DFT results

## PoSe2 (space group P-3m1)
r2SCAN+D3, from the elastic constants results
longitudinal sound velocity v_l (polycrystalline average): 2.75 km/s
polycrystalline shear wave velocity v_s: 1.59 km/s
Debye characteristic temperature from elastic data: 161 K

## alpha-AlF3 (space group R-3c)
r2SCAN, from the elastic constants results
longitudinal sound velocity v_l (polycrystalline average): 6.56 km/s
polycrystalline shear wave velocity v_s: 4.63 km/s
Debye characteristic temperature from elastic data: 670 K